First-principles data

With DD-RSH-CAM, we obtain for H in an interstitial position (Hᵢ) in Sr₃BN₃ (P4/mmm) a (+/0) defect level below the bottom of the conduction band of 0.01 eV. Calculations on O substituting for F (OF) in CaSn₂F₆ (P1̄) (site 2i at 0.41 0.94 0.11) with r2SCAN+rVV10 with HSE06 band edges yield a (3+/2+) defect level below the bottom of the conduction band of 4.15 eV, a (2+/+) defect level below the bottom of the conduction band of 4.00 eV, a (+/-) defect level above the top of the valence band of 1.48 eV and a (+/-) defect level below the bottom of the conduction band of 2.82 eV. Calculations on vanadium substituting for Cu in La₃CuSiS₇ (P6₃) with DD-RSH-CAM (remark: further charges may be stable) yield a (2+/+) defect level below the bottom of the conduction band of 1.83 eV.